{"formula": "InSn3", "sg": "P-6m2", "xc": "PBEsol", "volume [A^3/atom]": 26.1}
{"formula": "InMgZr2", "sg": "P4/mmm", "xc": "r²SCAN", "volume [A^3/atom]": 22.2}
{"formula": "Hf2Mn3Si", "sg": "P6_3/mmc", "xc": "r2SCAN with spin–orbit coupling", "spin magnetisation [T]": 0.19}
{"formula": "AsC2Zr4", "sg": "Cmcm", "xc": "r²SCAN", "mean Bader atomic volume of zirconium [Å^3]": 14.4, "mean Bader atomic volume of carbon [Å^3]": 15.5, "mean Bader atomic volume of arsenic [Å^3]": 25.3}
{"formula": "Ba2InLuSe5", "sg": "Cmc2_1", "case": "temperature: 600 K", "xc": "r2SCAN+rVV10", "median phonon mean free path for heat conduction [nm]": 11, "median v_g (heat carriers) [km s⁻¹]": 1.6, "median relaxation time τ of the heat carriers [ps]": 6.5}
{"formula": "P63/m Si3N4(11-20) on Fm-3m PbS(110), fit 3", "xc": "r2SCAN+rVV10", "W_sep [J/m^2]": 1.39, "shortest distance across the interface [Å]": 1.77, "potential step due to the interface dipole [eV]": 2.20}
{"formula": "Li4Dy3TmTe8", "sg": "R-3m", "xc": "r2SCAN+rVV10 shifted to the HSE06 gap", "remark": "4f levels left out", "theoretical offset of the absorption onset above the band gap [eV]": 1.26, "photon energy at which the direct absorption coefficient reaches 10 μm⁻¹ [eV]": 2.89, "α_dir(589 nm) [per μm]": 0.029, "theoretical maximum power conversion efficiency of a 0.5 μm thick solar cell from direct absorption [%]": 4.3}
{"formula": "CdHg3S2Te2", "sg": "R3m", "xc": "PBEsol", "volume [A^3/atom]": 29.7}
{"formula": "FeNi12As3", "sg": "P4/mmm", "xc": "r²SCAN", "free-carrier plasma frequency [eV]": 3.82, "square root of the mean-square Fermi velocity [×10⁵ m/s]": 2.75, "ρ_0λ product [×10⁻¹⁶ Ω m²]": 12.1, "smallest principal plasma frequency [eV]": 3.18, "maximum plasma frequency [eV]": 4.11, "ρλ product along the best axis [×10⁻¹⁶ Ω m²]": 10.6}
{"formula": "HfSe3TeV", "sg": "Cm", "case": "two-dimensional crystal, 2-layer stack", "xc": "HISS", "net magnetic moment μ [Bohr magnetons per atom]": 0.27}
{"formula": "Sc4Rh2InGa", "sg": "R-3m", "xc": "r²SCAN", "EFG asymmetry (Ga)": 0.00, "abs(C_Q) for Ga [MHz]": 1.99, "frequency of the uppermost Ga NQR line [MHz]": 0.995}
{"formula": "Tl2Cu(SO4)2·6H2O", "sg": "P21/c", "xc": "r2SCAN+U", "E_VBM − E_VBM(opposite spin) [eV]": 0.11, "opposite-spin CBM relative to the overall CBM [eV]": 2.43}
{"formula": "Ba3SeTe2", "sg": "P-3m1", "case": "hole transport", "xc": "HSE06 with spin–orbit coupling", "thermoelectric power at 900 K and a carrier density of 1e+18 cm⁻³ [μV/K]": 636, "thermoelectric power at 900 K and a carrier density of 1e+19 cm⁻³ [μV/K]": 439, "thermoelectric power at 900 K and a carrier density of 1e+20 cm⁻³ [μV/K]": 251, "thermoelectric power at 900 K and a carrier density of 1e+21 cm⁻³ [μV/K]": 110}
{"formula": "I4/mmm In(101) on Fd-3m Pd13Te3(111)", "xc": "r2SCAN+rVV10", "W_sep [J/m^2]": 2.97, "shortest distance across the interface [Å]": 2.64, "contact potential difference (CPD) [eV]": -0.759}
{"formula": "NpRb3Se6Y2", "sg": "C2/m", "xc": "r2SCAN+rVV10", "E above hull [meV/atom]": 2, "atomisation energy per atom [eV atom⁻¹]": 4.65, "calculated density [g cm⁻³]": 5.14, "formation energy per atom including spin-orbit coupling [eV atom⁻¹]": -1.940}
{"formula": "Al2Rh", "sg": "Cmcm", "xc": "PBEsol+DMFT", "maximum dynamically screened moment of a d shell in the paramagnetic state [μB]": 0.024, "max. instantaneous d moment [μB]": 1.125, "mass enhancement m*/m": 1.041}